First-principles data

Within r²SCAN, CaIrGe2 in Cmcm is found to have a shear modulus of 22.8 GPa, a Young's modulus (Y) of 63.4 GPa, a negative ratio of transverse to axial strain of 0.39, a ρ_calc of 7.84 g/cc and a modulus of hydrostatic compression of 91.3 GPa. Mn3Ni12Cu in P4/mmm was studied in r²SCAN, where its shear modulus equals 96.7 GPa, its Young's modulus (Y) equals 249 GPa, its negative ratio of transverse to axial strain equals 0.29, its ρ_calc equals 8.77 g/cc, its modulus of hydrostatic compression equals 195 GPa and its AU equals 1.2. Within r²SCAN, Sc6Pt5In in Cmmm is found to have a shear modulus of 35.5 GPa, a Young's modulus (Y) of 97.6 GPa, a negative ratio of transverse to axial strain of 0.37, a ρ_calc of 10.2 g/cc, a modulus of hydrostatic compression of 130 GPa and an AU of 0.54. Within r²SCAN+rVV10, BaNbO3 in Cmcm is found to have a shear modulus of 71 GPa and a Young's modulus (Y) of 184 GPa.